Co$_6$IrRh$_3$Ru$_4$ (#6) by r²SCAN => volume of the unit cell (14 atoms) 178.7 Å³
As$_2$Ga$_2$InP (#119) by LDA => volume of the conventional unit cell (Z = 2) 276.3 Å³, volume per atom 23.02 Å³
Ge$_6$Mn$_3$Nb$_3$Y (#183) by PET-OMat-S (machine-learned potential) => volume of the conventional unit cell (13 atoms) 218.8 Å³, volume per atom 16.83 Å³
Al$_2$ClIS$_2$ (#8) by r²SCAN+rVV10 => cell volume V 330.8 Å³, number of formula units Z 2
Hf$_2$O$_{10}$Zr$_3$ (#12) by PBE => volume of the conventional unit cell 331.6 Å³, number of formula units Z 2, volume per atom 11.05 Å³
hcp Ru (P63/mmc) by PBEsol => volume of the conventional unit cell 26.60 Å³, number of atoms in the cell 2
Al$_2$As$_3$In$_2$P (#156) by HSE06 => conventional cell volume 199.3 Å³, number of formula units Z 1
MgO$_3$Pd (#14) by r²SCAN+rVV10 => unit-cell volume 200.0 Å³, number of atoms in the cell 20, volume per atom 10.00 Å³
S$_3$TeZn$_4$ (#156) by PBEsol => unit cell volume 170.3 Å³, number of formula units Z 1
IrO2 (P42/mnm) by PBEsol => unit cell volume 62.88 Å³, number of formula units Z 2
AgAl$_3$Ba$_2$ (#166) by SevenNet-l3i5 (machine-learned potential) => unit-cell volume (hexagonal axes) 483.8 Å³, number of formula units Z 3
B$_2$NP (#156) by PET-OMAD-S (machine-learned potential) => unit cell volume (Z = 1) 34.71 Å³, volume per atom 8.677 Å³
KInBiH (P3m1) by r²SCAN50 => volume of the unit cell 114.2 Å³, number of formula units Z 1
Zr3TaC4 (Pm-3m) by PBEsol => unit cell volume 97.72 Å³, number of formula units Z 1
Fe$_{11}$MnNi$_2$Pd$_2$Pt$_4$ (#107) by PET-OMat-S (machine-learned potential) => cell volume 521.7 Å³, number of formula units Z 2, volume per atom 13.04 Å³
Cd5Se3Te2 (I-4m2) by PBEsol => cell volume 608.9 Å³, number of atoms in the cell 20
KCaCO3F (P-6m2) by PBEsol => volume of the unit cell (Z = 1) 99.18 Å³
C$_{15}$Fe$_5$Y$_{12}$ (#189) by r²SCAN => volume of the conventional unit cell (32 atoms) 479.0 Å³, volume per atom 14.97 Å³
Cs$_5$CuSb$_2$ (#166) by MACE-MPA-0+D3(BJ) (machine-learned potential) => unit cell volume (hexagonal axes) 1027 Å³, number of formula units Z 3, volume per atom 42.80 Å³
O$_6$PdV$_2$ (#12) by PBEsol => cell volume V (18 atoms) 267.9 Å³
TaMo6 (Fmmm) by EAM (force field) => unit-cell volume 445.3 Å³, number of atoms in the cell 28, volume per atom 15.90 Å³
BHf (#63) by PET-OMAD-S (machine-learned potential) => unit cell volume (8 atoms) 101.7 Å³, volume per atom 12.72 Å³
CoGa$_7$In$_8$Sb$_{16}$ (#121) by r²SCAN+rVV10 => unit cell volume 1995 Å³, number of atoms in the cell 64
BiInMnO$_5$ (#55) by r²SCAN+U => unit-cell volume 407.0 Å³, number of formula units Z 4